[DFT-r2SCAN] AlNaO2 (P41212) (remark: signs depend on the cell's orientation): ionic Pockels tensor component r41^ion = -0.14 pm/V
[DFT-r2SCAN] Be2MgSe3 (Cc) (remark: signs depend on the cell's orientation): ionic Pockels tensor component r33^ion = -1.25 pm/V, ionic Pockels tensor component r11^ion = 0.75 pm/V, ionic Pockels tensor component r21^ion = -0.67 pm/V, ionic Pockels tensor component r62^ion = -0.64 pm/V, ionic Pockels tensor component r42^ion = 0.44 pm/V, ionic Pockels tensor component r51^ion = 0.42 pm/V
[r2SCAN and r2SCAN+rVV10] InAlTe3 (Cc) (remark: signs depend on the cell's orientation): ionic Pockels tensor component r33^ion = 6.11 pm/V, ionic Pockels tensor component r11^ion = -0.48 pm/V, ionic Pockels tensor component r62^ion = 0.83 pm/V, ionic Pockels tensor component r21^ion = 0.64 pm/V, ionic Pockels tensor component r23^ion = -0.98 pm/V, ionic Pockels tensor component r42^ion = -1.20 pm/V
[DFT-r2SCAN] γ-Ag3SI (remark: signs depend on the cell's orientation): ionic Pockels tensor component r11^ion = 2.90 pm/V, ionic Pockels tensor component r33^ion = 0.93 pm/V, ionic Pockels tensor component r51^ion = 1.07 pm/V, ionic Pockels tensor component r22^ion = 0.86 pm/V, ionic Pockels tensor component r13^ion = -0.14 pm/V, ionic Pockels tensor component r41^ion = 0.31 pm/V